Calculated properties

Compound & Space group & Functional & Result \\
\hline
CaMoO4 & No. 12 & DFT (r2SCAN) & mean Ca Bader volume 12.2 Å³; mean Mo Bader volume 11.3 Å³; mean O Bader volume 18.8 Å³ \\
Au8Zn2Si & Cm & DFT (r2SCAN) & mean Au Bader volume 19.7 Å³; mean Zn Bader volume 12.1 Å³; mean Si Bader volume 10.2 Å³ \\
RbPuGeSe3 & No. 11 & r²SCAN+rVV10 & mean Rb Bader volume 28.3 Å³; mean Pu Bader volume 21.5 Å³; mean Ge Bader volume 19.8 Å³; mean Se Bader volume 37.4 Å³ \\
Cs2La2PaSe6 & No. 12 & r²SCAN+rVV10 & mean Cs Bader volume 39.7 Å³; mean La Bader volume 22.4 Å³; mean Pa Bader volume 21.6 Å³; mean Se Bader volume 40.6 Å³ \\
TaW2Mo & No. 47 & DFT (r2SCAN) & mean Ta Bader volume 14.3 Å³; mean W Bader volume 17.3 Å³; mean Mo Bader volume 16.0 Å³ \\
La2Ni2Pt5In & P4/mbm & DFT (r2SCAN) & mean La Bader volume 18.4 Å³; mean Ni Bader volume 11.3 Å³; mean Pt Bader volume 20.4 Å³; mean In Bader volume 17.0 Å³ \\
CsRbTl2Cl4 & P2/m & r²SCAN+rVV10 & mean Cs Bader volume 37.9 Å³; mean Rb Bader volume 29.2 Å³; mean Tl Bader volume 33.4 Å³; mean Cl Bader volume 36.1 Å³ \\
CuAgZn3 & No. 62 & DFT (r2SCAN) & mean Cu Bader volume 13.2 Å³; mean Ag Bader volume 17.4 Å³; mean Zn Bader volume 13.2 Å³ \\
VWPd6 & P-6m2 & DFT (r2SCAN) & mean V Bader volume 10.0 Å³; mean W Bader volume 14.0 Å³; mean Pd Bader volume 15.6 Å³ \\
Li5SnAs3 & No. 15 & DFT (r2SCAN) & mean Li Bader volume 3.9 Å³; mean Sn Bader volume 25.3 Å³; mean As Bader volume 43.7 Å³ \\
C21H14BrNO & No. 2 & r²SCAN+rVV10 & mean C Bader volume 10.3 Å³; mean H Bader volume 6.5 Å³; mean O Bader volume 12.3 Å³; mean N Bader volume 22.0 Å³; mean Br Bader volume 36.3 Å³ \\
Cr2FeGe & No. 40 & DFT (r2SCAN) & mean Cr Bader volume 11.7 Å³; mean Fe Bader volume 12.4 Å³; mean Ge Bader volume 17.2 Å³ \\
K2DyBiTe4 & No. 10 & r²SCAN+rVV10 & mean K Bader volume 22.5 Å³; mean Dy Bader volume 18.1 Å³; mean Bi Bader volume 26.3 Å³; mean Te Bader volume 48.9 Å³ \\
Sc2GeBr2 & No. 166 & r²SCAN+rVV10 & mean Sc Bader volume 11.4 Å³; mean Ge Bader volume 30.4 Å³; mean Br Bader volume 34.9 Å³ \\
KY2CuBr8 & P-1 & r²SCAN+rVV10 & mean K Bader volume 21.0 Å³; mean Y Bader volume 15.0 Å³; mean Cu Bader volume 18.3 Å³; mean Br Bader volume 39.4 Å³ \\
InTiSbO6 & No. 163 & DFT (r2SCAN) & mean In Bader volume 11.9 Å³; mean Ti Bader volume 6.8 Å³; mean Sb Bader volume 8.8 Å³; mean O Bader volume 12.9 Å³ \\
Au4Ga3Sb3 & No. 156 & DFT (r2SCAN) & mean Au Bader volume 23.9 Å³; mean Ga Bader volume 17.0 Å³; mean Sb Bader volume 24.9 Å³ \\
WOCl4 & I4 & r²SCAN+rVV10 & mean W Bader volume 10.3 Å³; mean O Bader volume 13.5 Å³; mean Cl Bader volume 28.7 Å³ \\
ordered BiTe0.5S2.5 & No. 63 & r²SCAN+rVV10 & mean Bi Bader volume 23.7 Å³; mean Te Bader volume 22.5 Å³; mean S Bader volume 31.3 Å³ \\
Pd2InSi & P21/c & DFT (r2SCAN) & mean Pd Bader volume 18.1 Å³; mean In Bader volume 18.2 Å³; mean Si Bader volume 12.5 Å³ \\
FeCu4ZnAl2 & P4/mmm & DFT (r2SCAN) & mean Fe Bader volume 12.0 Å³; mean Cu Bader volume 15.1 Å³; mean Zn Bader volume 12.4 Å³; mean Al Bader volume 7.7 Å³ \\
Ta6IrSb & No. 200 & DFT (r2SCAN) & mean Ta Bader volume 16.0 Å³; mean Ir Bader volume 23.5 Å³; mean Sb Bader volume 22.1 Å³ \\
ScPt6Cu5 & P2/m & DFT (r2SCAN) & mean Sc Bader volume 8.9 Å³; mean Pt Bader volume 17.8 Å³; mean Cu Bader volume 10.5 Å³ \\
Cs2Ag2PaTe4 & No. 12 & r²SCAN+rVV10 & mean Cs Bader volume 38.8 Å³; mean Ag Bader volume 22.4 Å³; mean Pa Bader volume 23.4 Å³; mean Te Bader volume 43.1 Å³ \\
Li2Ti2NiPdGa2 & P-4m2 & DFT (r2SCAN) & mean Li Bader volume 3.0 Å³; mean Ti Bader volume 11.4 Å³; mean Ni Bader volume 18.2 Å³; mean Pd Bader volume 23.2 Å³; mean Ga Bader volume 18.3 Å³ \\
PtGeSe3 & C2/m & r²SCAN+rVV10 & mean Pt Bader volume 22.9 Å³; mean Ge Bader volume 15.7 Å³; mean Se Bader volume 28.3 Å³ \\
C15H13ClN4O2 & No. 2 & r²SCAN+rVV10 & mean C Bader volume 9.4 Å³; mean H Bader volume 5.2 Å³; mean O Bader volume 15.7 Å³; mean N Bader volume 18.3 Å³; mean Cl Bader volume 30.9 Å³ \\
NaCoZrSe3 & No. 11 & DFT (r2SCAN) & mean Na Bader volume 10.1 Å³; mean Co Bader volume 13.5 Å³; mean Zr Bader volume 13.4 Å³; mean Se Bader volume 32.9 Å³ \\
UIrSn & No. 189 & DFT (r2SCAN) & mean U Bader volume 20.7 Å³; mean Ir Bader volume 23.9 Å³; mean Sn Bader volume 19.8 Å³ \\
LaMg6Ag2 & P4/mmm & DFT (r2SCAN) & mean La Bader volume 26.0 Å³; mean Mg Bader volume 17.4 Å³; mean Ag Bader volume 40.2 Å³ \\
W2Rh2Pt & No. 15 & DFT (r2SCAN) & mean W Bader volume 13.7 Å³; mean Rh Bader volume 14.7 Å³; mean Pt Bader volume 17.0 Å³ \\
Pd2PtCu3 & No. 65 & DFT (r2SCAN) & mean Pd Bader volume 15.4 Å³; mean Pt Bader volume 17.2 Å³; mean Cu Bader volume 10.6 Å³ \\